{"formula": "KBr (100)/SiC₂N₄ (100)", "xc": "r²SCAN+rVV10 with HSE06 band edges", "valence band offset ΔEv (positive if lower in the substrate) [eV]": -0.231, "conduction band offset ΔEc (positive if lower in the substrate) [eV]": -0.278}
{"formula": "Ia-3 Sc2O3(110) on Pm-3m CsPbBr3(110)", "xc": "r²SCAN+rVV10 with HSE06 band edges", "valence band offset ΔEv (positive if lower in the substrate) [eV]": -2.32, "conduction band offset ΔEc (positive if lower in the substrate) [eV]": 2.34}
{"formula": "ThSiO₄ (100)/Cu₂ZnSiS₄ (010)", "xc": "r²SCAN+rVV10 with HSE06 band edges", "valence band offset ΔEv (positive if lower in the substrate) [eV]": -2.89, "conduction band offset ΔEc (positive if lower in the substrate) [eV]": 1.21}
{"formula": "Fm-3m LiF(100) on Ibam SiS2(010)", "xc": "r²SCAN+rVV10 with HSE06 band edges", "valence band offset ΔEv (positive if lower in the substrate) [eV]": -2.25, "conduction band offset ΔEc (positive if lower in the substrate) [eV]": 5.72}
{"formula": "SrSe (100)/cubic ZrO₂ (111), fit 2", "xc": "r²SCAN+rVV10 with HSE06 band edges", "valence band offset ΔEv (positive if lower in the substrate) [eV]": 2.30, "conduction band offset ΔEc (positive if lower in the substrate) [eV]": 0.244}
{"formula": "Bi₂Se₃ (0001)/SnSe (010) (Cmcm)", "xc": "r²SCAN+rVV10 with HSE06 band edges", "valence band offset ΔEv (positive if lower in the substrate) [eV]": -1.22, "conduction band offset ΔEc (positive if lower in the substrate) [eV]": -1.49}
{"formula": "Fm-3m PbF2(110) on P63/mmc MoSe2(0001)", "xc": "r²SCAN+rVV10 with HSE06 band edges", "valence band offset ΔEv (positive if lower in the substrate) [eV]": -1.69, "conduction band offset ΔEc (positive if lower in the substrate) [eV]": 2.34}
{"formula": "La₂SiO₅ (100)/monoclinic BiVO₄ (010)", "xc": "r²SCAN+rVV10 with HSE06 band edges", "valence band offset ΔEv (positive if lower in the substrate) [eV]": -0.0622, "conduction band offset ΔEc (positive if lower in the substrate) [eV]": 3.04}